Computed values

Compound  Symmetry  System  Functional  Highest power factor normalised by the relaxation time at room temperature [×10¹⁰ W/(m K² s)]  Highest power factor normalised by the relaxation time at 600 K [×10¹⁰ W/(m K² s)]  Highest power factor normalised by the relaxation time at 900 K [×10¹⁰ W/(m K² s)]
quartz-type gallium orthoarsenate  -  electrons in the conduction band  r2SCAN with spin–orbit coupling  2.7  7.6  13
InNbO4  P2/c  electrons  r2SCAN with spin–orbit coupling  19  36  46